DFT results

With PET-OMat-S+D3(BJ) (machine-learned potential), we obtain for Al$_3$YN$_4$ (space group #156) a cell volume (8 atoms) of 96.76 Å³ and a volume per atom of 12.09 Å³.

With SOGGA, we obtain for BaLi$_2$SbP (space group #107) a unit cell volume (10 atoms) of 223.0 Å³.

Calculations on Heusler SnHfRu$_2$ (space group #225) with vdW-DF2 yield a conventional cell volume (Z = 4) of 286.9 Å³.

With DFT (PBEsol), we obtain for PdZr (space group #129) a cell volume of 72.41 Å³ and a number of atoms in the cell of 4.